[r2SCAN+D3(BJ)] CuI [P-3m1]: lowest q = 0 optical phonon frequency ν_opt (minus sign if imaginary) = 31.70 cm^-1
[PET-OMAD-S (machine-learned potential)] 4H-Ag [P63/mmc], +2% biaxial strain in the (0001) plane, other dimensions held: lowest q = 0 optical phonon frequency ν_opt (minus sign if imaginary) = 59.46 cm^-1
[PBEsol] monoclinic ordered K₀.₅Rb₀.₅AlSe₂ [Pm, monoclinic], using the KRbAl₂S₄ cell parameters: lowest q = 0 optical phonon frequency ν_opt (minus sign if imaginary) = 34.62 cm^-1, average high-frequency dielectric constant = 4.115, n∞ (orientational average) = 2.029
[r²SCAN] tetragonal V₂Tl [I4/mmm, tetragonal], using the Nb₂Tl cell parameters: lowest q = 0 optical phonon frequency ν_opt (minus sign if imaginary) = 87.07 cm^-1
[SOGGA11] tetragonal HfTiNbAu [P4mm, tetragonal]: lowest q = 0 optical phonon frequency ν_opt (minus sign if imaginary) = 91.43 cm^-1
[r²SCAN] tetragonal ordered InP₀.₈Sb₀.₂ [I4̄, tetragonal]: lowest q = 0 optical phonon frequency ν_opt (minus sign if imaginary) = 64.06 cm^-1, κl,avg (300 K) = 19.60 W/m-K, κL perpendicular to c at 300 K = 20.07 W/m-K, c-axis component of the lattice thermal conductivity tensor at 300 K = 18.68 W/m-K, average κL at 300 K (isotopically pure) = 19.73 W/m-K
[PBEsol] tetragonal AgIn₂PS₂ [I4̄m2, tetragonal]: lowest q = 0 optical phonon frequency ν_opt (minus sign if imaginary) = 38.06 cm^-1, κl,avg (300 K) = 2.659 W/m-K, κL perpendicular to c at 300 K = 3.283 W/m-K, average κL at 300 K (isotopically pure) = 2.667 W/m-K
[PET-MAD-S 1.6+D3(BJ) (machine-learned potential)] rhombohedral Sc₂CF₂ [R3̄m, rhombohedral]: lowest q = 0 optical phonon frequency ν_opt (minus sign if imaginary) = 175.5 cm^-1
[PET-OMAD-S+D3(BJ) (machine-learned potential)] tetragonal AuCuSc₂Te₄ [I4̄2m, tetragonal], using the AuCuIn₂Te₄ cell parameters: lowest q = 0 optical phonon frequency ν_opt (minus sign if imaginary) = -27.64 cm^-1
[PBEsol] Ba6NaCd2In3 [Immm], +2% biaxial strain in the (010) plane: lowest q = 0 optical phonon frequency ν_opt (minus sign if imaginary) = 21.38 cm^-1
[r²SCAN] orthorhombic Ag₂O₃ [Fdd2, orthorhombic], ε = +3% along [001], all other strain components zero: lowest q = 0 optical phonon frequency ν_opt (minus sign if imaginary) = 108.0 cm^-1
[r²SCAN] SrZrSO6 [P312], +1.2% shear strain between [11-20] and [0001]: lowest q = 0 optical phonon frequency ν_opt (minus sign if imaginary) = 52.19 cm^-1, average high-frequency dielectric constant = 3.475, n∞ (orientational average) = 1.864
[HSE06] orthorhombic FeAl [Imma, orthorhombic], under biaxial strain of +1% in the (001) plane (remark: doubtful: it relaxed to a cell whose proportions differ from the given one's by over 8%): lowest q = 0 optical phonon frequency ν_opt (minus sign if imaginary) = 158.2 cm^-1
[CHGNet 0.3.0 (machine-learned potential)] stannite-type Cu₂MnSnSe₄, under biaxial strain of +2% in the (001) plane: lowest q = 0 optical phonon frequency ν_opt (minus sign if imaginary) = 36.86 cm^-1
[MACE-MPA-0 (machine-learned potential)] tetragonal HfAuSiAs [P4/nmm, tetragonal]: lowest q = 0 optical phonon frequency ν_opt (minus sign if imaginary) = -58.23 cm^-1
[PBEsol] cubic Rb₂CsRhF₆ [Fm3̄m, cubic]: lowest q = 0 optical phonon frequency ν_opt (minus sign if imaginary) = -87.75 cm^-1